When SbAs2 (space group C2/m) is calculated with r²SCAN+rVV10, the layer spacing in the crystal is 5.50 Å and the shortest contact between layers is 3.61 Å.

We ran r²SCAN+rVV10 on TlCu<sub>2</sub>SnBr<sub>8</sub> (space group P-1, No. 2) and found that its layer spacing in the crystal is 4.81 Å and its shortest contact between layers is 3.47 Å.